With r2SCAN, we obtain for Sc4Pd5In [P4/mmm] a stiffness coefficient c11 of 160 GPa, a stiffness coefficient c12 of 106 GPa, a stiffness coefficient c13 of 103 GPa, a stiffness coefficient c33 of 163 GPa, a stiffness coefficient c44 of 43.8 GPa and a stiffness coefficient c66 of 53.3 GPa. With r2SCAN+U, we obtain for Cu2Pt3O8 [C2/m] a Pt–O nearest-neighbor distance of 1.98 Å and a Cu–O nearest-neighbor distance of 2.03 Å. With r2SCAN+rVV10 and r2SCAN, we obtain for Cd2ZnSe3 [Imm2] a stiffness coefficient c44 of 26.5 GPa, a stiffness coefficient c55 of 26.0 GPa and a stiffness coefficient c66 of 10.2 GPa. Calculations on Na3Fe2SbO6 [C2/m] with r2SCAN+U yield a stiffness coefficient c11 of 216 GPa, a stiffness coefficient c12 of 80.1 GPa, a stiffness coefficient c13 of 47.0 GPa, a stiffness coefficient c22 of 251 GPa, a stiffness coefficient c23 of 43.2 GPa and a stiffness coefficient c33 of 174 GPa. With HSE06 + spin-orbit coupling, we obtain for electrons in TiRuGe [Ima2] a Seebeck coefficient (1e+18 cm⁻³ doping, 300 K) of 5 uV/K, a Seebeck coefficient (1e+19 cm⁻³ doping, 300 K) of 5 uV/K, a Seebeck coefficient (1e+20 cm⁻³ doping, 300 K) of 5 uV/K and a Seebeck coefficient (1e+21 cm⁻³ doping, 300 K) of 1 uV/K. Calculations on a neutral vacant Sc site (Va_{Sc}) (site 2 of 3) in Sc5ZrIn4 [P4/mmm] (40-atom cell) with r2SCAN yield a density of states within about 0.4 eV of the Fermi energy of 0.784 states/eV per atom. Calculations on K3NaCr2O8 [C2/c] with HSE06 yield a calculated minimum direct band gap of 4.48 eV. With r2SCAN, we obtain for Rb3PuF7 [Cm] a formation energy relative to the convex hull of 0.0 meV per atom, an atomisation energy per atom of 4.51 eV atom⁻¹, a ρ_calc of 4.50 g/cm³ and a formation energy with SOC of -3.463 eV atom⁻¹. With BEEF-vdW, we obtain for TiMo3S6Te2 [P3m1] (on the lattice of ZrMo3S6Te2) a total magnetic moment per atom of 0.01 μB per atom. Calculations on RbErS2 [R-3m] with r2SCAN+rVV10 yield a ρ_calc of 5.00 g/cm³ and an energy above the lowest-energy combination of other phases of -112 meV per atom. Calculations on Lu3TiO [Pm-3m] with r2SCAN (remark: doubtful: it includes the strain energy of another functional's geometry) yield a formation energy of -1.09 eV atom⁻¹. With r2SCAN+rVV10, we obtain for K2Ag2ThS4 [C2/m] an effective electron mass in the b direction of 0.59 m₀, an electron m* at 17° relative to the c axis of 0.62 m₀ and an effective electron mass at 17° to the a* axis of 1.7 m₀. With r2SCAN + spin-orbit coupling, we obtain for C7H7ClN2 [Cc] a magnitude of the valence-band spin splitting of 11 meV and a CB spin splitting of 0.00 meV. Calculations on Sm2MoO6 [C2/c] (at 600 K) with r2SCAN yield a third-order anharmonic force in classically sampled thermal configurations as a percent of the harmonic force of 20, a percentage contribution of four-phonon processes to the scattering of heat-carrying phonons of 9 and a tunnelling contribution as a percentage of thermal conductivity of 39. With r2SCAN, we obtain for Sr2IrPt3Sn4 [P-4m2] a resistivity–mean free path product along the worst axis of 79.3 ×10⁻¹⁶ Ω m². Calculations on rhombohedral perovskite PrNiO3 with r2SCAN (remark: doubtful: the cells may be in different spin or electronic states, so their differences needn't come from the stated change) yield a formation energy of -2.53 eV atom⁻¹. Calculations on NiMn2Ti3(PO4)6 [R3] (at 300 K) with r2SCAN+U yield a phonon thermal conductivity of 2.3 W/(m·K), an isotopically pure κph of 2.3 W/(m·K), a phonon thermal conductivity for a grain size of 100 nm of 1.8 W/(m·K), a phononic thermal diffusivity of 1.1 mm²/s, a heat capacity at constant volume (Cv) of 2.21 MJ/(m³ K) and a heat-capacity-weighted phonon–phonon linewidth in per cent of frequency of 3.2. Calculations on Ra2YV3O8 [Cmmm] with r2SCAN+U shifted to the HSE06 gap yield a long-wavelength refractive index of 2.23, a high-frequency dielectric constant of 4.99, an optical constant n at 589 nm of 2.31, a Δn(λ → ∞) of 0.079, a Δn at 589 nm of 0.044 and a direct optical absorption onset E_onset at 1 μm⁻¹ of 1.27 eV. With r2SCAN+rVV10, we obtain for amorphous germanium tantalum oxide (Ge0.6Ta0.4O2.2) (remark: a learned potential made the glass) a density d of 5.36 g/cm³. With r2SCAN, we obtain for Tm3Ru [Pnma] a mean atoms-in-molecules (AIM) charge on Tm of 0.93 e and a mean atoms-in-molecules (AIM) charge on Ru of -2.80 e. Calculations on YAcO2Se [P4mm] (at 300 K) with r2SCAN yield a median group velocity of heat-carrying phonons along the direction of lowest thermal conductivity of 1.8 km s⁻¹ and a median τ of heat-carrying phonons along the direction of lowest κ of 66 ps. Calculations on RbBiBeS3 [P21/m] with HSE06 yield a calculated minimum direct band gap of 2.93 eV, a calculated fundamental gap including spin–orbit effects of 2.07 eV and a calculated min. direct gap (incl. SOC) of 2.41 eV. With r2SCAN, we obtain for Sc4NiGa [P21/m] a bare intraband plasma frequency ħω_p of 1.98 eV, an unscreened plasma energy (minimum over polarisation directions) of 1.83 eV, a lowest plasmon energy ħω_pl of 13.26 eV, a −ε1/ε2 at 633 nm of 0.02, an absorptance averaged over the solar spectrum in the opaque limit of 46 % and a light transmittance τv of a 10 nm layer of 30 %. With r2SCAN, we obtain for the (110) surface of Mn2Ga3 [P4/m] a specific surface energy of 1.16 J m-2. Calculations on a Sb-on-Al antisite (Sb_{Al}) in ordered In0.5Al0.5Sb [R3m] (in the growth that favours it most) with r2SCAN+rVV10 with HSE06 band edges yield a formation energy (charge +2, Fermi level at VBM) of 0.81 eV, a formation energy (charge +1, Fermi level at VBM) of 0.93 eV, a formation energy (charge 0, Fermi level at VBM) of 1.43 eV, a formation energy (charge -1, Fermi level at VBM) of 2.70 eV, a formation energy (charge -2, Fermi level at VBM) of 3.89 eV and a formation energy (charge -3, Fermi level at VBM) of 5.39 eV. Calculations on Sc2Ni9In [R-3m] with r2SCAN yield a shortest Ni–Ni bond length of 2.36 Å, a Sc–Ni nearest-neighbor distance of 2.70 Å and a Ni–In nearest-neighbor distance of 2.75 Å. Calculations on Sc8PdCu2 [C2/m] with r2SCAN yield a number of electrons in occupied 3d states per Sc atom of 1.9, an EF-referenced center of mass of the occupied Sc 3d partial DOS of -1.32 eV, a number of electrons in occupied 4d states per Pd atom of 9.2, an EF-referenced center of mass of the occupied Pd 4d partial DOS of -3.87 eV, a number of electrons in occupied 3d states per Cu atom of 9.6 and an EF-referenced center of mass of the occupied Cu 3d partial DOS of -3.54 eV. With PET-OMAD-S (machine-learned potential), we obtain for Ga5P2AsSb2 [Imm2] a G_Hill of 34.04 GPa, a Hill Young's modulus EH of 86.32 GPa, a Hill-averaged Poisson ratio of 0.268, a theoretical Vickers hardness (Hv, empirical model) of 5.140 GPa, a polycrystalline longitudinal elastic wave velocity vl of 4.589 km s⁻¹ and a polycrystalline shear wave velocity of 2.584 km s⁻¹. Calculations on Rb2AgVSe4 [Fddd] with r2SCAN+rVV10 yield a K0 of 20 GPa. Calculations on ZrCoNiZn [F-43m] with PET-OMat-S (machine-learned potential) yield a K0 of 142 GPa. With r2SCAN, we obtain for Cs2RuF6 [I4/mmm] a Weiss constant θ of -1.3 K. Calculations on TiOsTe [F-43m] with r2SCAN yield a K0 of 174 GPa.